DFT results

When α-Cu3V2O8 (space group P-1) is calculated with r²SCAN+U (remark: without scattering by spins), the κL along a at 300 K (BTE, r2SCAN+U) is 3.06 W m-1 K-1, the lattice thermal conductivity along the b axis at 300 K (BTE, r2SCAN+U) is 1.99 W m-1 K-1, the phonon thermal conductivity in the c direction at 300 K from the BTE with r2SCAN+U force constants is 2.80 W m-1 K-1, the maximum directional κL at 300 K from the r2SCAN+U phonon Boltzmann transport equation is 3.80 W m-1 K-1 and the κl,avg (300 K, isotopically pure, BTE, r²SCAN+U) is 2.62 W m-1 K-1.